Computed values

| Crystal | Symmetry | Theory | Result |
|---|---|---|---|
| CsCu3SSe | P3m1, trigonal | PBEsol | cell volume 164.0 Å³; number of atoms in the cell 6; volume per atom 27.34 Å³ |
| Ti2Nb2Ge3 | R-3m | r2SCAN | volume of the conventional unit cell (hexagonal axes, 21 atoms) 378.8 Å³ |
| KLiTa2O6 | R32, rhombohedral | MACE-MPA-0 (machine-learned potential) | volume of the conventional unit cell (hexagonal axes) 372.0 Å³; number of atoms in the cell 30 |
| Ag2InGaTe2Se2 | C2, monoclinic | r2SCAN | unit cell volume 469.3 Å³; number of formula units Z 2 |